Computed values

| crystal | symmetry | theory | result |
|---|---|---|---|
| Sr2CaPd4Bi3 | P-4m2 | r2SCAN+rVV10 | absorptive part of the interband relative permittivity at 0.5 eV 51; absorptive part of the interband relative permittivity at 0.75 eV 36; absorptive part of the interband relative permittivity at 1 eV 19; absorptive part of the interband relative permittivity at 1.25 eV 14; absorptive part of the interband relative permittivity at 1.5 eV 17; absorptive part of the interband relative permittivity at 2 eV 11 |
| Sc2Rh3Al | Cmmm | DFT (r2SCAN) | absorptive part of the interband relative permittivity at 0.5 eV 91; absorptive part of the interband relative permittivity at 0.75 eV 65; absorptive part of the interband relative permittivity at 1 eV 43; absorptive part of the interband relative permittivity at 1.25 eV 29; absorptive part of the interband relative permittivity at 1.5 eV 24; absorptive part of the interband relative permittivity at 2 eV 14 |
| Ni6IrPd | P4/mmm | DFT (r2SCAN) | absorptive part of the interband relative permittivity at 3 eV 12; absorptive part of the interband relative permittivity at 5 eV 4.7 |
| ScIrPdGa | F-43m | DFT (r2SCAN) | absorptive part of the interband relative permittivity at 0.5 eV 37; absorptive part of the interband relative permittivity at 0.75 eV 42; absorptive part of the interband relative permittivity at 1 eV 38; absorptive part of the interband relative permittivity at 1.25 eV 16; absorptive part of the interband relative permittivity at 1.5 eV 12; absorptive part of the interband relative permittivity at 2 eV 10 |
| Mg3Rh2ZnIn3 | P-62m | DFT (r2SCAN) | absorptive part of the interband relative permittivity at 3 eV 17; absorptive part of the interband relative permittivity at 5 eV 5.9 |
| Ni2HfGe | Cmcm | DFT (r2SCAN) | absorptive part of the interband relative permittivity at 3 eV 14; absorptive part of the interband relative permittivity at 5 eV 8.5 |
| Sc4CTe2Se | P2/m | DFT (r2SCAN) | absorptive part of the interband relative permittivity at 3 eV 8.6; absorptive part of the interband relative permittivity at 5 eV 9.6 |
| TaRhPt4 | C2/m | DFT (r2SCAN) | absorptive part of the interband relative permittivity at 3 eV 19; absorptive part of the interband relative permittivity at 5 eV 8.8 |
| CaMgAgAu | F-43m | DFT (r2SCAN) | absorptive part of the interband relative permittivity at 3 eV 1.7; absorptive part of the interband relative permittivity at 5 eV 4.0 |
| Ni6Pd2N | Fm-3m | DFT (r2SCAN) | absorptive part of the interband relative permittivity at 3 eV 11; absorptive part of the interband relative permittivity at 5 eV 6.6 |
| Ca6Zn2N | Fm-3m | DFT (r2SCAN) | absorptive part of the interband relative permittivity at 0.5 eV 36; absorptive part of the interband relative permittivity at 0.75 eV 12; absorptive part of the interband relative permittivity at 1 eV 7.5; absorptive part of the interband relative permittivity at 1.25 eV 6.6; absorptive part of the interband relative permittivity at 1.5 eV 15; absorptive part of the interband relative permittivity at 2 eV 8.8 |
| Pd3SnTe | Pmmn | r2SCAN+rVV10 | absorptive part of the interband relative permittivity at 0.5 eV 65; absorptive part of the interband relative permittivity at 0.75 eV 38; absorptive part of the interband relative permittivity at 1 eV 41; absorptive part of the interband relative permittivity at 1.25 eV 37; absorptive part of the interband relative permittivity at 1.5 eV 30; absorptive part of the interband relative permittivity at 2 eV 16 |